First-principles data

When a P antisite on the Zn site in chalcopyrite-type zinc silicon phosphide is calculated with r²SCAN with HSE06 band edges, the number of singly occupied orbitals in the +3 charge state is 0.00, the number of singly occupied orbitals in the +2 charge state is 1, the number of singly occupied orbitals in the +1 charge state is 0.00, the number of singly occupied orbitals in the 0 charge state is 1 and the number of singly occupied orbitals in the -1 charge state is 0.00.

We ran DFT-r2SCAN on La4Pt3Te (P63/mmc, #194) and found that its shear modulus of elasticity is 29.2 GPa, its Young's modulus (Y) is 77.1 GPa, its lateral contraction ratio ν is 0.32, its density ρ is 9.00 g/cc, its bulk modulus (K) is 70.7 GPa and its universal elastic anisotropy index is 0.07.

When Zn5S4Te (P3m1, #156) is calculated with TM, the harmonic average of the effective mass of holes over crystal directions is 0.315 m₀.

When Ru3Zn (P-6m2, #187) is calculated with DFT-r2SCAN, the lowest zone-centre optic mode frequency (negative when imaginary) is 96.67 cm^-1.